## orthorhombic TaTeSe<sub>3</sub> [Ama2, no. 40]
HSE06 results
unit cell volume: 484.3 Å³
number of atoms in the cell: 20

## trigonal HfZrSnO₆ [P3m1, #156]
r²SCAN results
unit cell volume (9 atoms): 97.75 Å³
volume per atom: 10.86 Å³

## monoclinic Ca<sub>8</sub>PtIn<sub>2</sub> [C2/m, no. 12]
SevenNet-0 (machine-learned potential) results
unit cell volume: 702.4 Å³
number of formula units Z: 2

## Sr4AlVO8 [C2/m]
PBE results
unit cell volume (28 atoms): 369.0 Å³

## orthorhombic W<sub>2</sub>IrNi [Pmm2, no. 25]
r²SCAN results
unit cell volume (Z = 1): 56.36 Å³

## Ca2PdSn [P4/mmm]
OFR2 results
unit cell volume: 96.06 Å³
number of formula units Z: 1

## cubic ZrAuGa [F-43m, no. 216]
PBEsol results
unit cell volume: 241.1 Å³
number of formula units Z: 4

## Pb2Sn2S3Te [Amm2]
r²SCAN+rVV10 results
unit cell volume: 427.1 Å³
number of atoms in the cell: 16
volume per atom: 26.69 Å³